Task: estimate the r2SCAN meta-GGA result for orthorhombic Mg$_3$S$_2$Se (Immm).
Answer: V/N 18.6 Å³/atom

Q: What does r2SCAN meta-GGA give for tetragonal YbGa$_2$Al$_2$ (I4/mmm)?
A: The V/N is 19.0 Å³/atom.

Task: estimate the r2SCAN meta-GGA result for tetragonal Y$_2$Si$_3$O$_3$N$_4$ (P$\bar{4}$2$_1$m).
Answer: V/N 11.8 Å³/atom

Q: What does r2SCAN meta-GGA give for Y2Pt5Cu2Au (P4/mbm)?
A: The V/N is 16.8 Å³/atom.

Q: What does DFT-LDA give for monoclinic Ba$_4$AsSe$_2$I (P2/m)?
A: The V/N is 35.9 Å³/atom.

Q: What does r2SCAN meta-GGA give for tetragonal Cu$_3$Al (I4/mmm)?
A: The V/N is 12.1 Å³/atom.

Task: estimate the MACE-MPA-0+D3(BJ) (machine-learned potential) result for monoclinic ordered Cs$_{0.5}$Rb$_{0.5}$H$_2$P (Pm) (remark: doubtful: it relaxed to a cell whose proportions differ from the given one's by over 8%).
Answer: V/N 22.0 Å³/atom

Task: estimate the BEEF-vdW result for orthorhombic Ca$_2$MnO$_3$ (Immm).
Answer: V/N 13.2 Å³/atom